{"compound": "LiCuO", "space_group": "I4/mmm", "method": "r2SCAN+U", "shear modulus [GPa]": 34, "E-modulus [GPa]": 90}
{"compound": "orthorhombic Hf₄GeN₂", "space_group": "Cmcm", "method": "r²SCAN", "shear modulus [GPa]": 99.9, "E-modulus [GPa]": 256, "Poisson coefficient": 0.28, "ρ [g/cm³]": 13, "bulk modulus [GPa]": 198, "universal anisotropy factor AU": 0.49}
{"compound": "ZrS3", "space_group": "P21/m", "method": "r2SCAN+rVV10", "shear modulus [GPa]": 26, "E-modulus [GPa]": 65}
{"compound": "orthorhombic BeSeO₃·H₂O", "space_group": "P2₁2₁2₁", "method": "r²SCAN", "shear modulus [GPa]": 25.6, "E-modulus [GPa]": 58.8, "Poisson coefficient": 0.15, "ρ [g/cm³]": 3.11, "bulk modulus [GPa]": 25.1, "universal anisotropy factor AU": 2.1}
{"compound": "Th3As5S", "space_group": "P21/c", "method": "r²SCAN", "shear modulus [GPa]": 47, "E-modulus [GPa]": 119}
{"compound": "monoclinic V₄Mn₂Ba₃O₁₄F₂", "space_group": "C2/m", "method": "r2SCAN+U", "shear modulus [GPa]": 30.4, "E-modulus [GPa]": 77.5, "Poisson coefficient": 0.28, "ρ [g/cm³]": 4.49, "bulk modulus [GPa]": 54.9, "universal anisotropy factor AU": 0.74}
{"compound": "monoclinic ZrInAgTe₃", "space_group": "P2₁/m", "method": "r2SCAN+rVV10", "shear modulus [GPa]": 17.0, "E-modulus [GPa]": 43.4, "Poisson coefficient": 0.28, "ρ [g/cm³]": 6.62, "bulk modulus [GPa]": 31.9, "universal anisotropy factor AU": 1.7}
{"compound": "hexagonal Zn₃BO₃F₃", "space_group": "P6₃/m", "method": "r²SCAN", "shear modulus [GPa]": 47, "E-modulus [GPa]": 124}
{"compound": "Ti3Pt2Ga", "space_group": "P4/mmm", "method": "r²SCAN", "shear modulus [GPa]": 93.5, "E-modulus [GPa]": 237, "Poisson coefficient": 0.27, "ρ [g/cm³]": 10.8, "bulk modulus [GPa]": 170, "universal anisotropy factor AU": 0.61}
{"compound": "monoclinic Ir₃Rh₇", "space_group": "C2/m", "method": "r²SCAN", "shear modulus [GPa]": 185, "E-modulus [GPa]": 464, "Poisson coefficient": 0.25, "ρ [g/cm³]": 15.5, "bulk modulus [GPa]": 312, "universal anisotropy factor AU": 0.24}
{"compound": "hexagonal Mo₃TlSe₃", "space_group": "P6₃/m", "method": "r²SCAN", "shear modulus [GPa]": 20.5, "E-modulus [GPa]": 52.7, "Poisson coefficient": 0.28, "ρ [g/cm³]": 7.45, "bulk modulus [GPa]": 31.7, "universal anisotropy factor AU": 4.6}
{"compound": "orthorhombic RhZrSi", "space_group": "Pnma", "method": "r²SCAN", "shear modulus [GPa]": 103, "E-modulus [GPa]": 263, "Poisson coefficient": 0.27, "ρ [g/cm³]": 7.69, "bulk modulus [GPa]": 191, "universal anisotropy factor AU": 0.18}
{"compound": "Ba3Pt2Bi4", "space_group": "C2/m", "method": "r2SCAN+rVV10", "shear modulus [GPa]": 18.4, "E-modulus [GPa]": 48.7, "Poisson coefficient": 0.32, "ρ [g/cm³]": 9.08, "bulk modulus [GPa]": 41.6, "universal anisotropy factor AU": 1.8}
{"compound": "triclinic WCu₂O₄", "space_group": "P1̄", "method": "r²SCAN", "shear modulus [GPa]": 25.1, "E-modulus [GPa]": 66.1, "Poisson coefficient": 0.32, "ρ [g/cm³]": 7.10, "bulk modulus [GPa]": 44.1, "universal anisotropy factor AU": 2.8}
{"compound": "hexagonal Pd₆Ca₂As₃", "space_group": "P6̄2m", "method": "r²SCAN", "shear modulus [GPa]": 34.9, "E-modulus [GPa]": 94.5, "Poisson coefficient": 0.35, "ρ [g/cm³]": 7.70, "bulk modulus [GPa]": 107, "universal anisotropy factor AU": 0.08}
{"compound": "monoclinic CrPSeS₃", "space_group": "C2/m", "method": "r2SCAN+rVV10", "shear modulus [GPa]": 19.9, "E-modulus [GPa]": 49.0, "Poisson coefficient": 0.23, "ρ [g/cm³]": 3.35, "bulk modulus [GPa]": 24.2, "universal anisotropy factor AU": 3.5}
{"compound": "orthorhombic Pt₈La₂Ge", "space_group": "Amm2", "method": "r²SCAN", "shear modulus [GPa]": 58.0, "E-modulus [GPa]": 156, "Poisson coefficient": 0.35, "ρ [g/cm³]": 15.2, "bulk modulus [GPa]": 171, "universal anisotropy factor AU": 0.18}
{"compound": "cubic InPtCoZr", "space_group": "F4̄3m", "method": "r²SCAN", "shear modulus [GPa]": 63.1, "E-modulus [GPa]": 167, "Poisson coefficient": 0.33, "ρ [g/cm³]": 11.2, "bulk modulus [GPa]": 161, "universal anisotropy factor AU": 1.4}
{"compound": "tetragonal Cr₂W₃V", "space_group": "P4/mmm", "method": "r²SCAN", "shear modulus [GPa]": 120, "E-modulus [GPa]": 317, "Poisson coefficient": 0.32, "ρ [g/cm³]": 14.1, "bulk modulus [GPa]": 286, "universal anisotropy factor AU": 0.23}
{"compound": "hexagonal GaCrTaC", "space_group": "P6₃mc", "method": "r²SCAN", "shear modulus [GPa]": 107, "E-modulus [GPa]": 265, "Poisson coefficient": 0.24, "ρ [g/cm³]": 9.90, "bulk modulus [GPa]": 170, "universal anisotropy factor AU": 0.07}
{"compound": "monoclinic InZnAgSe₃", "space_group": "Cm", "method": "r2SCAN+rVV10", "shear modulus [GPa]": 17.0, "E-modulus [GPa]": 46.4, "Poisson coefficient": 0.37, "ρ [g/cm³]": 5.64, "bulk modulus [GPa]": 58.0, "universal anisotropy factor AU": 1.1}
{"compound": "orthorhombic BeZn₂O₃", "space_group": "Cmc2₁", "method": "r²SCAN", "shear modulus [GPa]": 69, "E-modulus [GPa]": 183}
{"compound": "monoclinic SiPN₃", "space_group": "Cc", "method": "r²SCAN", "shear modulus [GPa]": 116, "E-modulus [GPa]": 275, "Poisson coefficient": 0.19, "ρ [g/cm³]": 2.99, "bulk modulus [GPa]": 144, "universal anisotropy factor AU": 0.58}
{"compound": "Pd3Cu4Ag", "space_group": "I4/mmm", "method": "r²SCAN", "shear modulus [GPa]": 49.8, "E-modulus [GPa]": 135, "Poisson coefficient": 0.36, "ρ [g/cm³]": 10.5, "bulk modulus [GPa]": 161, "universal anisotropy factor AU": 5.0}
{"compound": "Y3GaTe6", "space_group": "Cmc21", "method": "r2SCAN+rVV10", "shear modulus [GPa]": 22.2, "E-modulus [GPa]": 57.2, "Poisson coefficient": 0.29, "ρ [g/cm³]": 5.70, "bulk modulus [GPa]": 45.2, "universal anisotropy factor AU": 0.42}
{"compound": "Cr2P", "space_group": "P-62m", "method": "r²SCAN", "shear modulus [GPa]": 78.7, "E-modulus [GPa]": 190, "Poisson coefficient": 0.21, "ρ [g/cm³]": 5.66, "bulk modulus [GPa]": 107, "universal anisotropy factor AU": 0.10}
{"compound": "tetragonal Pt₂MgScSr", "space_group": "I4̄m2", "method": "r²SCAN", "shear modulus [GPa]": 30.2, "E-modulus [GPa]": 80.6, "Poisson coefficient": 0.34, "ρ [g/cm³]": 8.12, "bulk modulus [GPa]": 81.2, "universal anisotropy factor AU": 0.27}
{"compound": "rhombohedral IrCdSr₃O₆", "space_group": "R3̄c", "method": "r²SCAN", "shear modulus [GPa]": 46.7, "E-modulus [GPa]": 124, "Poisson coefficient": 0.32, "ρ [g/cm³]": 7.04, "bulk modulus [GPa]": 115, "universal anisotropy factor AU": 0.29}
{"compound": "CuTi2O2(PO4)2", "space_group": "P21/c", "method": "r2SCAN+U", "shear modulus [GPa]": 45, "E-modulus [GPa]": 120}
{"compound": "Rb2PtH6", "space_group": "Fm-3m", "method": "r²SCAN", "shear modulus [GPa]": 7.7, "E-modulus [GPa]": 19.8, "Poisson coefficient": 0.30, "ρ [g/cm³]": 4.02, "bulk modulus [GPa]": 16.2, "universal anisotropy factor AU": 0.01}
{"compound": "YAg6Al4", "space_group": "P-6m2", "method": "r²SCAN", "shear modulus [GPa]": 30.0, "E-modulus [GPa]": 81.6, "Poisson coefficient": 0.36, "ρ [g/cm³]": 7.03, "bulk modulus [GPa]": 96.7, "universal anisotropy factor AU": 0.61}
{"compound": "Ba5LaIn6", "space_group": "Immm", "method": "r²SCAN", "shear modulus [GPa]": 14.8, "E-modulus [GPa]": 37.9, "Poisson coefficient": 0.28, "ρ [g/cm³]": 5.63, "bulk modulus [GPa]": 28.7, "universal anisotropy factor AU": 1.4}